First-principles data

| formula | symmetry | functional | result |
|---|---|---|---|
| Mo$_{2}$Mn$_{4}$Ga$_{3}$C$_{3}$ | C2/c, No. 15 | r2SCAN | Ga 4p orbital occupancy per atom 2.3; DOS-weighted average of E − E$_{F}$ over occupied Ga 4p states -3.79 eV; C 2p orbital occupancy per atom 3.3; DOS-weighted average of E − E$_{F}$ over occupied C 2p states -5.13 eV |
| NbVTe$_{4}$ | P2/m, No. 10 | r2SCAN+rVV10 | Nb 4d orbital occupancy per atom 4.2; DOS-weighted average of E − E$_{F}$ over occupied Nb 4d states -2.66 eV; V 3d orbital occupancy per atom 3.9; DOS-weighted average of E − E$_{F}$ over occupied V 3d states -1.59 eV; Te 5s orbital occupancy per atom 1.8; DOS-weighted average of E − E$_{F}$ over occupied Te 5s states -11.19 eV |
| Sc$_{2}$Cr$_{3}$Ge$_{4}$ | P2$_{1}$/c, No. 14 | r2SCAN | Ge 4p orbital occupancy per atom 3.1; DOS-weighted average of E − E$_{F}$ over occupied Ge 4p states -3.29 eV |
| Np$_{2}$Sb | P6$_{3}$/mmc, No. 194 | r2SCAN | Np 6d orbital occupancy per atom 2.6; Np 5f orbital occupancy per atom 4.4; DOS-weighted average of E − E$_{F}$ over occupied Np 5f states -0.92 eV; Sb 5s orbital occupancy per atom 1.4; DOS-weighted average of E − E$_{F}$ over occupied Sb 5s states -9.01 eV; Sb 5p orbital occupancy per atom 3.0 |
| CsAl(NH$_{2}$)$_{4}$ | P4/n, No. 85 | r2SCAN+rVV10 | Cs 5p orbital occupancy per atom 5.9; Cs 5p-band center vs. VBM (occupied states) -7.59 eV; Al 3p orbital occupancy per atom 1.0; Al 3p-band center vs. VBM (occupied states) -3.48 eV; N 2p orbital occupancy per atom 4.5; N 2p-band center vs. VBM (occupied states) -3.25 eV |
| ZnGa$_{5}$Sn | P4/mmm, No. 123 | r2SCAN | Zn 3d orbital occupancy per atom 9.9; DOS-weighted average of E − E$_{F}$ over occupied Zn 3d states -7.83 eV; Ga 4s orbital occupancy per atom 1.3; DOS-weighted average of E − E$_{F}$ over occupied Ga 4s states -5.64 eV; Ga 4p orbital occupancy per atom 2.0; DOS-weighted average of E − E$_{F}$ over occupied Ga 4p states -4.30 eV |
| ScZrPd$_{2}$Zn$_{2}$ | P-3m1, No. 164 | r2SCAN | Zn 3d orbital occupancy per atom 9.9; DOS-weighted average of E − E$_{F}$ over occupied Zn 3d states -7.26 eV |
| C4H6N2O | Fdd2 | r2SCAN+rVV10 | C 2p orbital occupancy per atom 2.7; C 2p-band center vs. VBM (occupied states) -5.30 eV; H 1s orbital occupancy per atom 0.6; H 1s-band center vs. VBM (occupied states) -6.52 eV; O 2p orbital occupancy per atom 4.8; O 2p-band center vs. VBM (occupied states) -3.61 eV |